Within PBEsol+DMFT, NiZrO$_{3}$ (space group R$\bar{3}$) (+1.5% biaxial strain parallel to (10$\bar{1}$0)) is found to have a largest paramagnetic-state d-shell local moment at long times of 1.887 μ_B and a largest instantaneous d-electron local moment of 1.920 μ_B.
A15 V$_{3}$Al was studied in PBEsol+DMFT, where its largest paramagnetic-state d-shell local moment at long times equals 0.459 μ_B, its largest instantaneous d-electron local moment equals 1.942 μ_B and its quasiparticle mass renormalization equals 1.414.
Within PBEsol+DMFT, Ni$_{6}$BiSb (space group Cmmm) is found to have a largest paramagnetic-state d-shell local moment at long times of 0.117 μ_B, a largest instantaneous d-electron local moment of 0.966 μ_B and a quasiparticle mass renormalization of 1.512.
Within PBEsol+DMFT, ordered Zr$_{0.5}$Ti$_{0.5}$Zn$_{2}$ (space group F$\bar{4}$3m) (+0.75% biaxial strain parallel to (001)) is found to have a largest paramagnetic-state d-shell local moment at long times of 1.136 μ_B, a largest instantaneous d-electron local moment of 1.979 μ_B and a quasiparticle mass renormalization of 1.694.
TiSSe (space group P6$_{3}$mc) (constrained to the SnSSe lattice) was studied in PBEsol+DMFT, where its largest paramagnetic-state d-shell local moment at long times equals 0.040 μ_B and its largest instantaneous d-electron local moment equals 1.420 μ_B.
Within PBEsol+DMFT, NiVF$_{6}$ (space group R$\bar{3}$) (remark: not the ground state) is found to have a largest paramagnetic-state d-shell local moment at long times of 1.916 μ_B and a largest instantaneous d-electron local moment of 1.938 μ_B.
Within PBEsol+DMFT, the Ti$_{4}$NiZn(110) surface (space group P4/mmm) (thickness t = 4.2 Å) is found to have a largest paramagnetic-state d-shell local moment at long times of 0.428 μ_B and a largest instantaneous d-electron local moment of 1.772 μ_B.
Within PBEsol+DMFT, VMoMnGe (space group F$\bar{4}$3m) (remark: not the ground state) is found to have a largest paramagnetic-state d-shell local moment at long times of 1.539 μ_B, a largest instantaneous d-electron local moment of 2.485 μ_B and a quasiparticle mass renormalization of 2.350.
Within PBEsol+DMFT, V$_{3}$As$_{2}$ (space group P4/m) is found to have a largest paramagnetic-state d-shell local moment at long times of 1.151 μ_B, a largest instantaneous d-electron local moment of 2.173 μ_B and a quasiparticle mass renormalization of 1.757.
RuO$_{2}$ (space group C2/m) was studied in PBEsol+DMFT, where its largest paramagnetic-state d-shell local moment at long times equals 0.681 μ_B, its largest instantaneous d-electron local moment equals 1.739 μ_B and its quasiparticle mass renormalization equals 1.626.
A Mn-on-Ti substitution in CsCl-type TiRu (12.5% Mn substitution) was studied in PBEsol+DMFT, where its largest paramagnetic-state d-shell local moment at long times equals 3.849 μ_B and its largest instantaneous d-electron local moment equals 3.983 μ_B.
Within PBEsol+DMFT, Ti$_{2}$AgPdGa$_{2}$ (space group P$\bar{6}$m2) (under 12 GPa pressure) is found to have a largest paramagnetic-state d-shell local moment at long times of 0.211 μ_B, a largest instantaneous d-electron local moment of 1.647 μ_B and a quasiparticle mass renormalization of 1.195.